Calculated properties

trigonal Pd2In3 (No. 164), substitutional Ni on the In site (6-fold site), 1 in 18; r2SCAN meta-GGA; atomic volume change ΔΩ/Ω0: -1.413 %